DFT results

formula & symmetry & theory & result \\
\hline
Ti3VS8 & Immm, orthorhombic & r2SCAN & volume of the unit cell (Z = 2) 460.9 Å³ \\
Sr3ScP3 & R3c, rhombohedral & r2SCAN+rVV10 & unit-cell volume (hexagonal axes, 42 atoms) 1069 Å³ \\
TlCaF5 & C2/c, monoclinic & r2SCAN+rVV10 & unit cell volume 475.4 Å³; number of formula units Z 4 \\
tungsten(IV) sulfide & P-62c, hexagonal & r2SCAN+D4 & unit cell volume (Z = 26) 1481 Å³ \\
KTi5Se8 & C2/m, monoclinic & r2SCAN & conventional cell volume 614.3 Å³; number of formula units Z 2 \\
MgCuAs & Pnma, orthorhombic & r2SCAN & cell volume 390.7 Å³; number of formula units Z 8 \\
MgHfMn2 & Cm & r2SCAN & unit cell volume 1149 Å³; number of formula units Z 16; volume per atom 17.95 Å³ \\
A15 V3Pb & Pm-3n, cubic & SCAN & conventional cell volume (Z = 2) 123.6 Å³ \\
Sc5Si3 & P63/mcm, hexagonal & r2SCAN+D3 & unit cell volume (Z = 2) 308.6 Å³; volume per atom 19.29 Å³ \\
Fe4RhPd4 & I4/mmm & PBEsol & cell volume 239.0 Å³; number of atoms in the cell 18 \\
theta-Al2O3 & C2/m & PBEsol & unit-cell volume 188.6 Å³; number of atoms in the cell 20; volume per atom 9.431 Å³ \\
MnAu8Cu2 & C2/m & PBEsol & unit cell volume 347.6 Å³; number of atoms in the cell 22 \\